## Zr2Ir3Pt3 (Pmmm)
DFT (r2SCAN) results
cell volume V (8 atoms): 126.4 Å³

## BeZn3SeTe3 (Cm)
PET-OMAD-S (machine-learned potential) results
cell volume: 401.1 Å³
number of atoms in the cell: 16

## FeOF (Cm, monoclinic)
hybrid DFT (HSE06) results
unit cell volume: 267.1 Å³
number of formula units Z: 8

## Na4AgCl5 (R-3m)
optPBE-vdW results
unit cell volume (hexagonal axes, 30 atoms): 673.6 Å³
volume per atom: 22.45 Å³

## YCo3Ga2 (Cmmm, orthorhombic)
DFT (r2SCAN) results
unit cell volume: 179.8 Å³
number of formula units Z: 2
volume per atom: 14.98 Å³

## Au2PtSn (Fm-3m, cubic)
DFT (PBEsol) results
unit-cell volume (Z = 4): 283.3 Å³
volume per atom: 17.71 Å³

## Ti3TaN (Pm-3m, cubic)
DFT (PBEsol) results
cell volume: 70.34 Å³
number of atoms in the cell: 5
volume per atom: 14.07 Å³

## Y3Ga (Pm-3m, cubic)
OFR2 results
cell volume: 102.8 Å³
number of formula units Z: 1

## TiNbC2 (P4/mmm, tetragonal)
DFT (PBE) results
unit cell volume: 43.04 Å³
number of atoms in the cell: 4

## Li3SmHo2S6 (C2/m, monoclinic)
DFT (r2SCAN) results
unit cell volume (24 atoms): 493.9 Å³
volume per atom: 20.58 Å³

## Ca2In2O5 (C2/c, monoclinic)
DFT (r2SCAN) results
cell volume V: 492.8 Å³
number of atoms in the cell: 36
volume per atom: 13.69 Å³

## NiCrF6 (R-3, rhombohedral)
DFT (PBE) results
unit-cell volume (hexagonal axes): 292.6 Å³
number of formula units Z: 3
volume per atom: 12.19 Å³

## gamma-H4NBr (P4/nmm, tetragonal)
PET-MAD-S 1.6+D3(BJ) (machine-learned potential) results
unit-cell volume (12 atoms): 131.3 Å³

## Sc4Ag2NiAl (R-3m, rhombohedral)
DFT (PBEsol) results
cell volume V (hexagonal axes): 438.5 Å³
number of atoms in the cell: 24

## KRbAgRhF6 (F-43m)
WC results
unit cell volume (Z = 4): 643.7 Å³

## Nb3MoAl2C2 (P3m1, trigonal)
hybrid DFT (HSE06) results
cell volume (Z = 1): 112.3 Å³
volume per atom: 14.04 Å³